Calculated properties

With HSE06+MBD-FI (on r2SCAN+D4's structures), we obtain for rhombohedral Sc6TaTe7I7 (R32, No. 155) (scheme: MBD-FI, parts: layers) an exfoliation energy in HSE06+MBD-FI of 11.2 meV/Å².